DFT-PBEsol gives D022 Ga₃Nb (+1.6% strain along [001], no Poisson relaxation) an E_strained − E_unstrained of 3.282 meV/atom and a longitudinal stress in uniaxial tension (+) or compression (−) of 4.161 GPa.
DFT-r2SCAN predicts that Bi₄Hf₅ (space group I4/m) ((001) plane strained biaxially by +1.6%) (remark: doubtful) has an E_strained − E_unstrained of 3.528 meV/atom.
DFT-PBEsol predicts that Ga₃InP₃As (space group Amm2) (-1% [001] uniaxial strain) has an E_strained − E_unstrained of 0.546 meV/atom and a longitudinal stress in uniaxial tension (+) or compression (−) of -0.786 GPa.
SevenNet-0 (machine-learned potential) predicts that Sc6IrCo5 (space group Cmmm) (+4.5% uniaxial strain along [001], other dimensions held) has an E_strained − E_unstrained of 16.70 meV/atom and a longitudinal stress in uniaxial tension (+) or compression (−) of 7.364 GPa.
r2SCAN+D3(BJ) gives ordered In₁.₅Al₀.₅S₃ (space group Cm) (under +2.4% shear between [100] and [010]) (remark: doubtful: the cells may differ in a second way, such as a distortion that only some of them made, so their differences needn't come from the stated change) an E_strained − E_unstrained of 0.183 meV/atom and a shear stress component of 0.553 GPa.
PET-OMat-S (machine-learned potential) gives LiCuPdLa (space group R3m) (under +3.6% shear between [112̄0] and [11̄00]) an E_strained − E_unstrained of 2.157 meV/atom and a shear stress component of 0.939 GPa.
r2SCAN+D3(BJ) gives RbNa2SbO4 (space group I-42m) (+2% biaxial strain in the (001) plane) an E_strained − E_unstrained of 4.079 meV/atom and a mean in-plane stress (negative in compression) of 1.946 GPa.
vdW-DF-cx gives CaSrNI (space group P3̄m1) ((0001) plane strained biaxially by -1.5%) an E_strained − E_unstrained of 4.375 meV/atom and a mean in-plane stress (negative in compression) of -1.914 GPa.
DFT-r2SCAN gives B1 indium nitride (-0.5% [111] uniaxial strain) an E_strained − E_unstrained of 0.321 meV/atom and a longitudinal stress in uniaxial tension (+) or compression (−) of -1.632 GPa.
DFT (LDA) gives Ca2NI (space group P63/mmc) (+3% biaxial strain in the (10-10) plane, other dimensions held) an E_strained − E_unstrained of 16.03 meV/atom and a mean in-plane stress (negative in compression) of 3.701 GPa.
MACE-MPA-0 (machine-learned potential) predicts that Al₄Ga₃N₃As₄ (space group Imm2) (under +6.75% shear between [010] and [001]) (remark: doubtful: it relaxed to a cell whose proportions differ from the given one's by over 8%) has an E_strained − E_unstrained of 10.32 meV/atom and a shear stress component of 2.846 GPa.
r2SCAN+D3(BJ) predicts that 3R-tungsten disulfide (space group R3m) (under +4.5% shear between [112̄0] and [0001]) has an E_strained − E_unstrained of 1.837 meV/atom and a shear stress component of 0.718 GPa.
PET-MAD-S 1.6 (machine-learned potential) predicts that yttrium hexaboride (space group Pm3̄m) (+3% strain along [111], no Poisson relaxation) has an E_strained − E_unstrained of 5.805 meV/atom and a longitudinal stress in uniaxial tension (+) or compression (−) of 6.231 GPa.